Simulation summary

NiAl12 (Im-3); r2SCAN; R at λ = 450 nm 82 %; R at λ = 550 nm 84 %; R at λ = 633 nm 84 %; R at λ = 650 nm 84 %
ZnO (P6_3mc); r2SCAN; shear modulus G 41.5 GPa; E-modulus 114 GPa; Poisson's ratio 0.37; ρ 5.73 g/cm3; inverse volume compressibility 150 GPa; universal elastic anisotropy (AU) 0.24; vs measured: ZnO (hexagonal, P63mc): Young's modulus 122 GPa (293 K, polycrystal average from single-crystal data), bulk modulus 143 GPa (polycrystal, 293 K); ZnO (wurtzite, P63mc): shear modulus 45 GPa, Poisson's ratio 0.353 (Voigt average from measured single-crystal stiffnesses); ZnO (zincite, P63mc): density 5.6 g/cm³
Sr2BiScO6 (P2_1/c), (010) face; r2SCAN; surface energy σ 1.29 J/m2
Ni5AsSe2 (I4/mmm); r2SCAN+rVV10; plasma energy 3.52 eV; rms electron group velocity at EF 3.14 ×10⁵ m/s; ρ0 × λ 14.1 ×10⁻¹⁶ Ω m²; min. plasma freq. 1.48 eV; maximum Drude plasma frequency 4.19 eV; product of bulk resistivity and mean free path (ρ0λ) along the optimal axis 10.2 ×10⁻¹⁶ Ω m²